## Al₂Cu₂SeS₃ (space group C2, monoclinic), n-type carriers
r2SCAN+SOC results
maximum power factor per unit relaxation time (PF/τ) at 300 K: 5.5 ×10¹⁰ W/(m K² s)
maximum power factor per unit relaxation time (PF/τ) at 600 K: 20 ×10¹⁰ W/(m K² s)
maximum power factor per unit relaxation time (PF/τ) at 900 K: 39 ×10¹⁰ W/(m K² s)

## CaSrTeSe (space group R3m, rhombohedral), interstitial H (Hᵢ), in the growth that favours it most
r2SCAN+rVV10 with HSE06 band edges results
formation energy with the Fermi level at midgap: 1.76 eV

## CoSr₂SbO₆ (space group I4/mmm, tetragonal)
r2SCAN+U results
distance to the convex hull: 12 meV/atom
ρ: 6.05 g/cm^3
ΔH_f (incl. SOC): -2.277 eV per atom

## CaYV2O6 (space group P21)
r2SCAN+U results
electric field gradient V_zz at Ca: -2.42 ×10²¹ V/m²
(V_xx − V_yy)/V_zz at the Ca site: 0.28
absolute value of eQV_zz/h at the calcium nucleus: 2.38 MHz
highest Ca NQR frequency: 0.507 MHz
electric field gradient V_zz at Y: -6.19 ×10²¹ V/m²
(V_xx − V_yy)/V_zz at the Y site: 0.27

## Na4CdU3N8 (space group R-3m), In on Cd's site, in equilibrium with the phases into which the crystal would decompose
r2SCAN with HSE06 band edges results
remark: further charges may be stable
formation energy with the Fermi level at midgap: -0.34 eV

## MgPbSi₂O₆ (space group C2/c, monoclinic)
DFT-r2SCAN results
distance to the convex hull: 12 meV/atom
E_coh: 5.80 eV per atom
ρ: 5.39 g/cm^3
ΔH_f (incl. SOC): -2.674 eV per atom

## YCoGa4 (space group Cmcm)
DFT-r2SCAN results
interband part of Im ε(ω) at a photon energy of 3 eV: 19
interband part of Im ε(ω) at a photon energy of 5 eV: 8.9

## In2Se3 (space group R-3)
r2SCAN+rVV10 results
elastic stiffness constant C15: 1.5 GPa

## SrGe₂P₂ (space group P4₂mc, tetragonal), Sr vacancy defect (VSr), site 2a at 0 0 0, in the growth that favours it most
r2SCAN with HSE06 band edges results
formation energy in the 0 charge state with the Fermi level at the valence band maximum: 1.64 eV
formation energy in the -1 charge state with the Fermi level at the valence band maximum: 1.65 eV
formation energy in the -2 charge state with the Fermi level at the valence band maximum: 1.70 eV

## CdMgCaCl₆ (space group P3̄1c, trigonal)
r2SCAN+rVV10 results
mean atoms-in-molecules (AIM) charge on Ca: 1.62 e
mean atoms-in-molecules (AIM) charge on Mg: 1.74 e
mean atoms-in-molecules (AIM) charge on Cd: 1.24 e
mean atoms-in-molecules (AIM) charge on Cl: -0.77 e

## Nb3Mo2 (space group Fmmm)
HSEsol results
DOS within ~0.4 eV of E_F: 0.679 states/eV per atom

## GaZn₃Pt₃ (space group R3̄m, rhombohedral)
DFT-r2SCAN results
volume-normalized absorption cross section of a small nanosphere in water (400–700 nm): 25 μm²/μm³
volume-normalized absorption cross section of a small nanosphere in water (700–1350 nm): 3.8 μm²/μm³

## BiCuW2O8 (space group P-1)
HSE06+SOC results
Seebeck coefficient at zero doping and 900 K with 1/τ(E) ∝ DOS(E): -923 μV K⁻¹

## CaZn3O4 (space group Cm), Li on Ca's site
r2SCAN with HSE06 band edges results
zero-phonon energy for electron capture at a centre of charge 0: 1.79 eV
relaxation energy for electron capture in charge state 0: 0.84 eV
mean phonon energy of the q → q − 1 electron-capture transition with q = 0: 52 meV
lower-bound estimate of the Huang–Rhys parameter S for electron trapping in charge state 0: 16.1
classical nonradiative multiphonon (NMP) barrier for electron capture in charge state 0: 0.27 eV
free-to-bound emission peak (radiative electron capture, initial q = 0): 0.95 eV

## film of Re(0001) on LaGaO₃(120)
r2SCAN+rVV10 with HSE06 band edges results
remark: the interface didn't stay intact
Schottky barrier to the conduction band: 2.25 eV

## PdRb₂O₂ (space group Cmc2₁, orthorhombic)
DFT-PBEsol results
wavenumber of the lowest-lying optical phonon at the Brillouin zone centre (negative if imaginary): 18.66 cm^-1